Calculated properties

We ran r²SCAN on Zr₅Au₃ (P6₃/mcm, No. 193) and found that its cell volume (Z = 2) is 333.1 Å³.
We ran r2SCAN+rVV10 on BaCu₂Sb₂ (I4/mmm, No. 139) and found that its cell volume is 700.2 Å³ and its number of formula units Z is 6.
When ZrTiMoPt (F-43m) is calculated with r²SCAN, the cell volume is 269.3 Å³ and the number of formula units Z is 4.
When HfCr (P6̄m2, No. 187) is calculated with GGA-PBEsol, the cell volume (2 atoms) is 34.33 Å³.
When 4H-C is calculated with WC, the cell volume (8 atoms) is 45.25 Å³.
When HfZr₂Si₃C₆ (P31m, No. 157) is calculated with MACE-MPA-0 (machine-learned potential), the cell volume (12 atoms) is 159.8 Å³.
We ran GGA-PBE on Fe₂CoP (I4̄, No. 82) and found that its cell volume is 354.9 Å³ and its number of formula units Z is 8.
When WO₃ (P3̄m1, No. 164) is calculated with r²SCAN, the cell volume is 342.7 Å³ and the number of formula units Z is 6.
We ran SevenNet-l3i5 (machine-learned potential) on PdPtGe₂ (Pmn2₁, No. 31) and found that its cell volume is 134.5 Å³ and its number of atoms in the cell is 8.
When Cs₂As₄O₇ (Pmma, No. 51) is calculated with r2SCAN+rVV10, the cell volume is 597.2 Å³, the number of atoms in the cell is 26 and the volume per atom is 22.97 Å³.
When TiPdNiSn (F4̄3m, No. 216) is calculated with r²SCAN, the cell volume (16 atoms) is 245.4 Å³.
We ran SevenNet-0 (machine-learned potential) on CrTi₂NbN₄ (P2/m, No. 10) and found that its cell volume (Z = 1) is 78.18 Å³.
We ran GGA-PBEsol on Zr₃AlN (Cmcm, No. 63) and found that its cell volume is 341.9 Å³, its number of formula units Z is 4 and its volume per atom is 17.09 Å³.
When HfZr₃W₂N₆ (P3̄m1, No. 164) is calculated with GGA-PBEsol, the cell volume is 135.0 Å³ and the number of formula units Z is 1.
When SrRuTeO₆ (P3̄1m, No. 162) is calculated with r²SCAN, the cell volume (18 atoms) is 260.8 Å³ and the volume per atom is 14.49 Å³.
We ran r2SCAN+D4 on HfS₃ (P2₁/m, No. 11) and found that its cell volume is 165.3 Å³ and its number of atoms in the cell is 8.